Calculated properties

When PdSe2 in Pa-3 is calculated with r²SCAN, the R(450 nm) is 47 %, the R(550 nm) is 42 %, the R(633 nm) is 39 % and the R(650 nm) is 40 %.
When CeRhSi₃ in I4mm is calculated with r²SCAN, the volume-specific absorption cross-section σ_abs/V of a small sphere in H₂O (400–700 nm) is 13 μm²/μm³ and the volume-specific absorption cross-section σ_abs/V of a small sphere in H₂O (700–1350 nm) is 4.1 μm²/μm³.
When KLiTcCl6 in P-31c is calculated with r²SCAN+rVV10, the electron effective mass is 14.00 m₀.
When BaZnIn in P-6m2 is calculated with r²SCAN, the R(450 nm) is 37 %, the R(550 nm) is 39 %, the R(633 nm) is 50 % and the R(650 nm) is 54 %.